compound	space group	theory	lowest optical phonon frequency at Γ [cm⁻¹]	maximum phonon frequency ω$_{max}$ at the Gamma point (no NAC) [cm⁻¹]
NaTa3N5	Cmcm	r²SCAN	-114	806